{"compound": "Li₃Pt₃H₄", "space_group": "Pmmm, #47", "method": "PBEsol", "volume of the unit cell [Å³]": 91.40, "number of atoms in the cell": 10}
{"compound": "LaMgBiSb", "space_group": "P4/nmm, #129", "method": "PBE", "unit-cell volume [Å³]": 234.3, "number of atoms in the cell": 8, "volume per atom [Å³]": 29.28}
{"compound": "TaNb2N3", "space_group": "I4/mmm", "method": "PBE", "unit cell volume [Å³]": 129.7, "number of atoms in the cell": 12}
{"compound": "rhombohedral germanium monoselenide", "space_group": "R3m, #160", "method": "MACE-MPA-0 (machine-learned potential)", "unit-cell volume (hexagonal axes) [Å³]": 141.0, "number of atoms in the cell": 6}
{"compound": "iron (Fe)", "space_group": "Fm3̄m, #225", "method": "PBE", "remark": "doubtful", "conventional cell volume [Å³]": 41.06, "number of atoms in the cell": 4}
{"compound": "Na₈PbO₆", "space_group": "R3̄, #148", "method": "r²SCAN", "unit-cell volume (hexagonal axes) [Å³]": 593.5, "number of atoms in the cell": 45}
{"compound": "Mg5Mn2O8", "space_group": "Immm", "method": "r²SCAN", "unit cell volume [Å³]": 299.7, "number of atoms in the cell": 30}
{"compound": "iron(III) oxide (Fe₂O₃)", "space_group": "C2/m, #12", "method": "r2SCAN+U", "unit-cell volume (Z = 4) [Å³]": 221.8}